First-principles data

Within Meep, on r2SCAN+rVV10, ScLa4Te5 (R-3m, No. 166) is found to have a wire-grid extinction ratio at 365 nm of 10.4 dB and a wire-grid transmittance at 365 nm of 78 %. AlGaZnSiN4 (Pc, No. 7) was studied in the Bethe-Salpeter equation (on r2SCAN's bands), where its binding energy of the lowest singlet exciton by the Bethe-Salpeter equation equals 0.174 eV, its height of the first bright exciton above the lowest singlet equals 0.000 meV and its separation of the lowest singlet from the first that isn't dark equals 0.000 meV. SnNaSbTe3 (P3m1, No. 156) was studied in r2SCAN+rVV10, where its electrons per atom (filled shells, Te 5s) equals 1.8, its band centre from the valence band top (filled shells, Te 5s) equals -11.12 eV, its electrons per atom (filled shells, Te 5p) equals 4.5 and its band centre from the valence band top (filled shells, Te 5p) equals -2.52 eV. Within DFT (r2SCAN), TaSc2N3 (Pnma, No. 62) is found to have a mean Bader charge (Sc) of 1.79 e, a mean Bader charge (Ta) of 2.12 e and a mean Bader charge (N) of -1.90 e. PtPd3Sr2Si4 (P-4m2, No. 115) was studied in DFT (r2SCAN), where its shear modulus equals 43.3 GPa, its Young's modulus equals 114 GPa, its Poisson ratio equals 0.32, its density equals 7.20 g/cm³, its hydrostatic bulk modulus equals 103 GPa and its universal anisotropy index equals 0.84. Sn3PtS6Se2 (C2/m) was studied in r2SCAN+rVV10 (remark: doubtful), where its mean electron effective mass equals 0.56 m_e. Zn4Cu2Sc (I4/mmm, No. 139) was studied in DFT (r2SCAN), where its quadrupole coupling size (Cu) equals 17.7 MHz, its highest NQR line (Cu) equals 8.84 MHz, its field gradient Vzz (Zn) equals 2.65 ×10²¹ V/m², its field gradient's asymmetry (Zn) equals 0.62, its quadrupole coupling size (Zn) equals 7.81 MHz and its highest NQR line (Zn) equals 2.20 MHz. P63/mmc BaAgP(10-10) with an I41/amd YSi2(001) overlayer was studied in r2SCAN+rVV10 with HSE06 band edges (remark: this method failed a lab check: a barrier's change between two metals on one substrate), where its electron barrier equals 0.77 eV and its hole barrier equals -0.03 eV. PuPtBaO6 (P-31c, No. 163) was studied in DFT (r2SCAN), where its quadrupole coupling size (O) equals 6.67 MHz and its highest NQR line (O) equals 1.89 MHz. Ta3Nb3Rh2 (R32) was studied in DFT (r2SCAN), where its nearest neighbours (Ta–Nb) equals 2.57 Å and its nearest neighbours (Ta–Rh) equals 2.86 Å. Within DFT (r2SCAN), MoZn3N4 (Pmn21, No. 31) (absolute temperature 600 K) is found to have a median free path (heat carriers) of 89 nm, a median speed (heat carriers) of 3.0 km/s and a median lifetime (heat carriers) of 23 ps. V2InLuO8 (I-4, No. 82) was studied in optB86b-vdW, where its volume equals 11.3 Å³/atom. K2Cs2OIBr (I4mm, No. 107) was studied in r2SCAN+D3(BJ)-ATM, where its volume equals 37.4 Å³/atom. Sn2SiS4 (P21/c, No. 14) was studied in r2SCAN+rVV10, where its bulk modulus equals 18 GPa. Within DFT (PBEsol), In3AlNSb3 (Amm2) is found to have a transverse speed of sound in a polycrystal of 1.698 km/s and an elastic Debye temperature of 188.3 K. a CoNb4Si(210) slab (P4/mcc, No. 124) (spin-restricted) was studied in DFT (PBEsol), where its surface energy equals 2.92 J/m2. In2Cu5Ca (Immm, No. 71) was studied in DFT (r2SCAN), where its formation energy equals -0.06 eV/atom. Within r2SCAN+rVV10 with HSE06 band edges, the P63/mmc MoSe2(0001)/Fd-3m C(111) heterojunction is found to have a valence offset (film less substrate) of 1.07 eV and a conduction offset (film less substrate) of -2.83 eV. Within GAM, a 2D sheet of Nb2CSe2 (P-3m1, No. 164) (1L) is found to have a work function of 4.85 eV. Within DFT (r2SCAN), Ru7U4B6 (Im-3m, No. 229) is found to have a volume of 13.5 Å³/atom. CuBiS2 (Pnma, No. 62) (absolute temperature 300 K) was studied in r2SCAN+rVV10, where its frequency below which heat is carried (50%) equals 30 cm-1 and its frequency below which heat is carried (90%) equals 58 cm-1. Within r2SCAN+rVV10, C12H8O14Sr2 (P-1, No. 2) is found to have a mean electron effective mass of 7.10 m_e. Sb2Si3O9 (P63/m, No. 176) was studied in r2SCAN+rVV10, where its layer electron affinity equals 1.19 eV, its layer thickness between outermost nuclei equals 4.63 Å, its layer strain when freed equals 1.7 %, its layer spacing in the crystal equals 4.57 Å and its shortest contact between layers equals 2.83 Å. Within DFT (r2SCAN), Au2Pd6Y (P42/mnm, No. 136) is found to have a mean Bader basin volume (Y) of 12.8 Å³, a mean Bader basin volume (Pd) of 16.3 Å³ and a mean Bader basin volume (Au) of 18.8 Å³. Within r2SCAN+rVV10 shifted to the HSE06 gap, K3La2InS6 (C2/m) is found to have a refractive index at 589 nm (perpendicular to the ab plane) of 2.21, a refractive index at 589 nm (along b) of 2.39 and a refractive index at 589 nm (along a) of 2.39. OsCoKP2 (I-4m2, No. 119) was studied in DFT (r2SCAN), where its volume equals 19.2 Å³/atom. In2Ba4O7 (Cmcm, No. 63) was studied in r2SCAN+rVV10, where its electrons per atom (filled shells, Ba 5p) equals 5.9, its band centre from the valence band top (filled shells, Ba 5p) equals -11.35 eV, its electrons per atom (filled shells, In 5s) equals 0.6, its band centre from the valence band top (filled shells, In 5s) equals -5.17 eV, its electrons per atom (filled shells, In 5p) equals 0.8 and its band centre from the valence band top (filled shells, In 5p) equals -3.05 eV. When NbSe2 (2H, P63/mmc) is measured, the band gap is 0 eV (a metal, no gap). Within N12-SX, 1T-NbSe2 is found to have a calculated band gap of 0.00 eV. A neutral tin vacancy in SnSi3C2Ge2 (C2, No. 5) (32-atom host supercell, chemical potentials taken from the elemental phases) was studied in DFT (PBEsol) (remark: doubtful), where its formation energy equals 2.14 eV. FeSi-type BeAu was studied in DFT (r2SCAN), where its mean Bader basin volume (Au) equals 23.2 Å³ and its mean Bader basin volume (Be) equals 2.5 Å³. Within r2SCAN+U, V8BaO16 (P-1, No. 2) is found to have an energy above hull of 5 meV/atom and a density of 4.57 g/cm³. AgTeO4 (P21/c) was studied in DFT (r2SCAN), where its elastic constant (C44) equals 135 GPa, its elastic constant (C55) equals 60.4 GPa, its elastic constant (C66) equals 56.1 GPa, its elastic constant (C15) equals 35.6 GPa, its elastic constant (C25) equals 4.6 GPa and its elastic constant (C35) equals 40.1 GPa.